Task: estimate the r2SCAN result for ordered Mg0.5Hg0.5S (Cm).
Answer: elastic constant C44 16.6 GPa, elastic constant C55 19.8 GPa, elastic constant C66 14.8 GPa, elastic constant C15 7.2 GPa, elastic constant C25 -1.8 GPa and elastic constant C35 -0.4 GPa

Task: estimate the r2SCAN result for MgCa2Si2O7 (P2_1/c).
Answer: elastic constant C44 44.0 GPa, elastic constant C55 45.7 GPa, elastic constant C66 46.8 GPa, elastic constant C15 15.9 GPa, elastic constant C25 11.6 GPa and elastic constant C35 13.3 GPa

Q: What does r2SCAN give for ordered YIn0.75Al0.25 (P4/mmm)?
A: The elastic constant C11 is 76.7 GPa, the elastic constant C12 is 55.7 GPa, the elastic constant C13 is 56.9 GPa, the elastic constant C33 is 74.3 GPa, the elastic constant C44 is 53.3 GPa and the elastic constant C66 is 54.0 GPa.

Q: What does r2SCAN give for In4Mg4Ba5 (I4/m) (remark: elastically unstable)?
A: The elastic constant C11 is 26.2 GPa, the elastic constant C12 is 25.7 GPa, the elastic constant C13 is 18.8 GPa, the elastic constant C33 is 45.4 GPa, the elastic constant C44 is 17.4 GPa and the elastic constant C66 is 18.2 GPa.